First-principles data

Task: estimate the Boltzmann equation in r²SCAN result for Na2Pt(BO3)2 (R-3).
Answer: BTE-calculated mean phonon thermal conductivity κph at room temperature using the r²SCAN functional 7.99 W m-1 K-1 and lattice contribution to the thermal conductivity κ_lat (300 K, 20 nm grains, r2SCAN) 3.5 W m-1 K-1

Task: estimate the Boltzmann equation in r²SCAN result for GeTaN3 (No. 9) (temperature: 300, grain: 50).
Answer: BTE-calculated mean phonon thermal conductivity κph at room temperature using the r²SCAN functional 5.19 W m-1 K-1 and lattice contribution to the thermal conductivity κ_lat (300 K, 50 nm grains, r2SCAN) 3.4 W m-1 K-1

Q: What does Boltzmann equation in r²SCAN give for Sc2WN4 (Fd-3m) (temperature: 300, grain: 50)?
A: The BTE-calculated mean phonon thermal conductivity κph at room temperature using the r²SCAN functional is 19.19 W m-1 K-1 and the lattice contribution to the thermal conductivity κ_lat (300 K, 50 nm grains, r2SCAN) is 6.7 W m-1 K-1.

Q: What does Boltzmann equation in r²SCAN give for TlGaBr2F2 (No. 123) (temperature: 300)?
A: The BTE-calculated mean phonon thermal conductivity κph at room temperature using the r²SCAN functional is 1.55 W m-1 K-1.

Task: estimate the Boltzmann equation in r²SCAN result for BeRh2O4 (No. 227) (temperature: 300, grain: 20).
Answer: BTE-calculated mean phonon thermal conductivity κph at room temperature using the r²SCAN functional 33.97 W m-1 K-1, 300 K lattice thermal conductivity (LTC) in the lowest-κ direction from r2SCAN Boltzmann transport calculations 33.97 W m-1 K-1, κph anisotropy ratio (max/min, 300 K, r2SCAN-BTE) 1.00, r2SCAN BTE mode-averaged phonon linewidth normalized by frequency at room temperature 0.6 %, r2SCAN BTE coherent share of κ_lat at room temperature 2 % and lattice contribution to the thermal conductivity κ_lat (300 K, 20 nm grains, r2SCAN) 9.2 W m-1 K-1

Task: estimate the Boltzmann equation in r²SCAN result for AuInS2 (No. 166) (temperature: 300).
Answer: BTE-calculated mean phonon thermal conductivity κph at room temperature using the r²SCAN functional 10.14 W m-1 K-1

Q: What does Boltzmann equation in r²SCAN give for strontium plumbate (No. 63) (temperature: 300)?
A: The BTE-calculated mean phonon thermal conductivity κph at room temperature using the r²SCAN functional is 8.35 W m-1 K-1.

Task: estimate the Boltzmann equation in r²SCAN result for DyThSbO2 (P4/nmm) (temperature: 300).
Answer: BTE-calculated mean phonon thermal conductivity κph at room temperature using the r²SCAN functional 6.87 W m-1 K-1, lattice thermal conductivity along the least conductive direction at room temperature (r2SCAN) 2.65 W m-1 K-1, maximum-to-minimum directional phonon thermal conductivity ratio at room temperature from the r²SCAN functional 3.4, average frequency-normalised phonon broadening at room temperature at the r2SCAN level 1.4 % and r2SCAN BTE coherent share of κ_lat at room temperature 2 %